Q: What does LDA give for MoSeTe3V (#156)?
A: The calculated band-gap energy is 0.00 eV.

Q: What does HSE06 give for NaCe2N3 (Immm)?
A: The calculated band-gap energy is 2.21 eV.

Task: estimate the HISS result for Pd2Ga3 (P-3m1).
Answer: calculated band-gap energy 0.00 eV

Task: estimate the LDA result for BiNbO4 (Cmc21) (-1% biaxial strain in the (001) plane).
Answer: calculated band-gap energy 2.36 eV
In experiments on unstrained BiNbO4 (phase not stated), the band gap is 2.6 eV.

Q: What does optB88-vdW give for ZrSnTe4 (Cmc21)?
A: The calculated band-gap energy is 0.19 eV.

Q: What does HSE06 give for C16H16N4O3 (#2)?
A: The calculated band-gap energy is 2.66 eV.

Task: estimate the TASK result for Cd5HgSe3Te3 (#156).
Answer: calculated band-gap energy 1.04 eV

Task: estimate the HSE06 result for U2N2Se (P-3m1).
Answer: calculated band-gap energy 1.10 eV

Task: estimate the HSE06 result for a configurationally random alloy of Mo(Se1−xTex)2 (x = 0.0605) (#160).
Answer: calculated band-gap energy 1.41 eV

Q: What does SCAN0 give for In2Al4P3Sb3 (P3m1) (-1% biaxial strain in the (0001) plane)?
A: The calculated band-gap energy is 1.07 eV.

Q: What does GAM give for Al3As6Ga2In (#156)?
A: The calculated band-gap energy is 0.74 eV.

Q: What does r²SCAN give for Cu3Sc (#59)?
A: The calculated band-gap energy is 0.00 eV.

Task: estimate the r²SCAN result for CaLa5Y6 (#12).
Answer: calculated band-gap energy 0.00 eV

Task: estimate the HSE06 result for orthorhombic ZnGeN2 (Pna21) (-2% uniaxial strain along [100]).
Answer: calculated band-gap energy 3.23 eV
In the lab, unstrained ZnGeN2 (Pna21) shows a band gap of 3.2 eV.

Q: What does HSE06 give for In4S4Si (#9)?
A: The calculated band-gap energy is 0.97 eV.

Task: estimate the HSE06 result for EuF6Fr2K (#225).
Answer: calculated band-gap energy 5.28 eV

Q: What does r²SCAN give for BTaW (#63)?
A: The calculated band-gap energy is 0.00 eV.

Task: estimate the RS-DDH result for AgAu3Li4Se4 (#12).
Answer: calculated band-gap energy 2.67 eV

Task: estimate the HSE06 result for Fe2InY2 (#65) ((010) biaxial strain, ε = +0.8%).
Answer: calculated band-gap energy 0.00 eV

Task: estimate the HSE06 result for Ta2TeS3 (Imm2).
Answer: calculated band-gap energy 0.00 eV

Task: estimate the HSE06 result for Ba3O9W2 (#15).
Answer: calculated band-gap energy 4.46 eV

Q: What does HSE06 give for a film, in (100) orientation, of PtZn3 (ca. 8 Å thick, outermost platinum exchanged for cobalt)?
A: The calculated band-gap energy is 0.00 eV.

Task: estimate the HSE06 result for Al4As4InP (#160) (+0.75% [0001] uniaxial strain).
Answer: calculated band-gap energy 1.47 eV

Q: What does r²SCAN+rVV10 give for C12H20Ge2O2 (P21/c)?
A: The calculated band-gap energy is 1.44 eV.

Task: estimate the r²SCANh result for Ag8Cd4MnSn3Se12S4 (Cm).
Answer: calculated band-gap energy 0.00 eV

Task: estimate the HSE06 result for GeK2O6Rh2 (#12).
Answer: calculated band-gap energy 3.88 eV

Task: estimate the HSE03 result for AuGa2La (#166).
Answer: calculated band-gap energy 0.00 eV

Q: What does HSE06 give for At2BrTi (#38)?
A: The calculated band-gap energy is 1.46 eV.

Q: What does MN12-SX give for In3Ga3AlAs7 (R3m)?
A: The calculated band-gap energy is 0.40 eV.

Q: What does HSE06 give for Cs2F6KPd (#139)?
A: The calculated band-gap energy is 2.92 eV.

Q: What does PBEsol give for CHfRu3 (#221) ((110) biaxial strain, ε = +0.8%)?
A: The calculated band-gap energy is 0.00 eV.

Task: estimate the HSE06 result for the (100) facet of CuIn2Pd8 (#12) (13.3-Å-thick slab).
Answer: calculated band-gap energy 0.00 eV